First-principles data

r²SCAN run on Pd3BBi in Pm-3m finished: unit cell volume = 79.80 Å³, number of atoms in the cell = 5
rev-vdW-DF2 run on hexagonal Sb2Te in P-3m1 finished: unit cell volume = 287.8 Å³, number of formula units Z = 3